Calculated properties

[r2SCAN+rVV10] WTeS/PtTeSe van der Waals heterostructure: areal binding energy = 16.3 meV/Å^2, van der Waals gap = 3.29 Å, interfacial dipole step ΔV = -0.0228 eV
[r2SCAN+rVV10] Bi2Te2Se on HfNI (remark: unreliable, as it has next to no gap): areal binding energy = 14.25 meV/Å^2, van der Waals gap = 3.752 Å
[r2SCAN+rVV10] InOBr on InSe: areal binding energy = 10.1 meV/Å^2, van der Waals gap = 3.45 Å, interfacial dipole step ΔV = -0.00949 eV
[r2SCAN+rVV10] ZnPS₃/phosphorene van der Waals heterostructure: areal binding energy = 15.91 meV/Å^2, van der Waals gap = 3.518 Å, interfacial dipole step ΔV = -0.07 eV
[r2SCAN+rVV10] WSTe/ZrS₂ van der Waals heterostructure (remark: unreliable, as it has next to no gap): areal binding energy = 16.9 meV/Å^2, van der Waals gap = 3.58 Å, interfacial dipole step ΔV = -0.683 eV
[r2SCAN+rVV10] WSTe/MoSeS van der Waals heterostructure (remark: unreliable, as it has next to no gap): areal binding energy = 18.63 meV/Å^2, van der Waals gap = 3.634 Å, interfacial dipole step ΔV = -0.331 eV